MoSc<sub>2</sub>O<sub>6</sub> in #121 by PET-OMat-S (machine-learned potential) → unit-cell volume 223.4 Å³, number of atoms in the cell 18, volume per atom 12.41 Å³
BeMg<sub>2</sub>Se<sub>3</sub> in #36 by r2SCAN → unit-cell volume (Z = 4) 549.8 Å³
SnCoF<sub>6</sub> in #148 by MACE-MPA-0 (machine-learned potential) → unit-cell volume (hexagonal axes) 358.7 Å³, number of atoms in the cell 24
MoSn2 in I4/mmm by PBE → unit-cell volume (Z = 2) 119.0 Å³
Pd<sub>2</sub>LaAs<sub>2</sub> in #129 by r2SCAN → unit-cell volume (Z = 2) 197.0 Å³
InNi<sub>2</sub>Mg in #123 by PBEsol → unit-cell volume 56.88 Å³, number of atoms in the cell 4
InZn<sub>2</sub>AgSe<sub>4</sub> in #121 by HSE06 → unit-cell volume 409.1 Å³, number of atoms in the cell 16, volume per atom 25.57 Å³
Sn<sub>3</sub>Ge<sub>3</sub>Se<sub>3</sub>STe<sub>2</sub> in #8 by PBEsol → unit-cell volume 604.3 Å³, number of atoms in the cell 24
TlGaTe2 in I4/mcm by rev-vdW-DF2 → unit-cell volume (16 atoms) 494.1 Å³
Zr<sub>2</sub>Sn<sub>3</sub>SSe<sub>9</sub> in #156 by r2SCAN+D3(BJ) → unit-cell volume (15 atoms) 384.2 Å³
SrGa<sub>2</sub>S<sub>4</sub> (strontium thiogallate) in #97 by HSE06 → unit-cell volume (14 atoms) 332.3 Å³
V<sub>4</sub>Hf in #12 by PBEsol → unit-cell volume 146.2 Å³, number of formula units Z 2
BiNa<sub>2</sub>RbF<sub>6</sub> in #146 by r2SCAN → unit-cell volume (hexagonal axes) 489.6 Å³, number of formula units Z 3
Sn3Pb3S2Se4 in C2 by r2SCAN → unit-cell volume (24 atoms) 667.4 Å³, volume per atom 27.81 Å³
AgAuRb<sub>2</sub>Se<sub>2</sub> in #12 by optB88-vdW → unit-cell volume 428.6 Å³, number of atoms in the cell 12, volume per atom 35.72 Å³
AgGeSbSe3 in Cc by r2SCAN → unit-cell volume (Z = 4) 637.4 Å³